Computed values

Hf8ON2 (C2/m)
functional: DFT (r2SCAN)
NN Hf–N separation: 2.15 Å
NN Hf–O separation: 2.19 Å

Ni2TiSi (P63/mmc)
functional: DFT (r2SCAN)
NN Ni–Si separation: 2.32 Å
NN Ni–Ti separation: 2.55 Å

K2Pd3US6 (Fmmm)
functional: DFT (r2SCAN)
NN Pd–S separation: 2.35 Å
NN U–S separation: 2.72 Å
NN K–S separation: 3.21 Å

Cs3CaCe3S8 (R-3m)
functional: r2SCAN+rVV10
NN Ce–S separation: 2.76 Å
NN Ca–S separation: 2.85 Å
NN Cs–S separation: 3.48 Å